Calculated properties

r²SCAN run on Ba2Ga3Sn [P3m1], (0001) surface finished: surface energy per unit area = 0.85 J/m²
PBEsol run on PdCu8 [I4/mmm], (100) surface, 3.8 Å film finished: surface energy per unit area = 1.90 J/m²
r2SCAN+U run on (20-1) K2Co(HPO3)2·2H2O surface [C2/m, monoclinic], terminated by K over O finished: surface energy per unit area = 0.37 J/m²
LDA run on Ni3Ge2 [R-3m], (0001) surface, 18.3 Å film (remark: doubtful: it includes the strain energy of another functional's geometry) finished: surface energy per unit area = 1.87 J/m²
HISS run on (11-20) RbMgRhCl6 surface [P312, trigonal], 12.5 Å film (remark: doubtful: it includes the strain energy of another functional's geometry) finished: surface energy per unit area = 0.35 J/m²
r²SCAN run on (112) Sc8RuAg2 surface [C2/m, monoclinic] finished: surface energy per unit area = 1.23 J/m²
r2SCAN+rVV10 run on (100) Y3Se4 surface [C2/m, monoclinic], terminated by half a plane of Y over 2 Se finished: surface energy per unit area = 0.95 J/m²
r²SCAN run on (111) MgIrIn surface [P42/mmc, tetragonal] finished: surface energy per unit area = 1.40 J/m²
r2SCAN+U run on (11-20) Tl2NiMnO6 surface [R3, rhombohedral] finished: surface energy per unit area = 1.17 J/m²
r2SCAN+rVV10 run on (112) PbSnS2 surface [Pmc21, orthorhombic] finished: surface energy per unit area = 0.46 J/m²
r²SCAN run on (111) NiAl7 surface [Fm-3m, cubic], no spin finished: surface energy per unit area = 0.91 J/m²
r²SCAN run on Na2Sr10Zn12O22(O2) [P1, triclinic], (101) slab finished: surface energy per unit area = 0.74 J/m²
r²SCAN run on (010) BaMg2(BO3)2 surface [P-1, triclinic], terminated by O over O and MgB finished: surface energy per unit area = 0.60 J/m²
PBEsol run on HfIr2In [I4/mmm], (100) surface, 8.6 Å film finished: surface energy per unit area = 2.19 J/m²
PBEsol+U run on BeZnTe2 [Pna21], (010) surface, 12.4 Å film (remark: doubtful: it includes the strain energy of another functional's geometry) finished: surface energy per unit area = 0.38 J/m²
N12 run on GaB2P3 [Imm2], (100) surface, 10.1 Å film (remark: doubtful: it includes the strain energy of another functional's geometry) finished: surface energy per unit area = 1.08 J/m²
r2SCAN+U run on NbV7F16 [Immm], (100) surface finished: surface energy per unit area = 0.78 J/m²
r²SCAN run on (221) Ta2WSn surface [P42/mmc, tetragonal] finished: surface energy per unit area = 2.40 J/m²
r²SCAN run on (213) chalcopyrite ZnGeSb2 surface [I-42d, tetragonal] (remark: may be polar) finished: surface energy per unit area = 0.65 J/m²
MACE-MPA-0 (machine-learned potential) run on Sn5Te6 [C2/m], (110) surface, 6.2 Å film finished: surface energy per unit area = 0.14 J/m²
r²SCAN run on (10-11) HfMn6Sn6 surface [P6/mmm, hexagonal], terminated by 2 Sn over 3 Mn finished: surface energy per unit area = 0.94 J/m²
r2SCAN+rVV10 run on (0001) ilmenite-type KSbO3 surface finished: surface energy per unit area = 0.38 J/m²
r²SCAN run on (110) Ag26CrF27 surface [Fm-3m, cubic] (remark: perhaps lowered by a distortion) finished: surface energy per unit area = 0.45 J/m²
PET-OMat-S (machine-learned potential) run on Ir2B3 [P63/mmc], (10-10) surface, 5.4 Å film finished: surface energy per unit area = 1.55 J/m²
r2SCAN+rVV10 run on (011) Y3C surface [Immm, orthorhombic] finished: surface energy per unit area = 1.16 J/m²
r²SCAN run on (10-12) Sc2Os3Si surface [P63/mmc, hexagonal] finished: surface energy per unit area = 2.08 J/m²
r²SCAN run on (110) Hf2TiGe2 surface [P4/mbm, tetragonal] finished: surface energy per unit area = 2.13 J/m²
r²SCAN run on (101) TiAl3-type HfGa3 surface, terminated by half a plane of Ga over Ga and Hf finished: surface energy per unit area = 1.32 J/m²
r²SCAN run on (111) NaCl-type ScSe surface, terminated by half a plane of Se over Sc finished: surface energy per unit area = 1.02 J/m²
r²SCAN run on (111) Mn4GeP surface [Pnma, orthorhombic] finished: surface energy per unit area = 1.42 J/m²
r²SCAN run on (102) MnCo2Ga4 surface [P4/mmm, tetragonal] finished: surface energy per unit area = 1.64 J/m²
r²SCAN run on BaIr2Si9 [C2/c], (001) surface, ending in Si over 2 Si finished: surface energy per unit area = 1.36 J/m²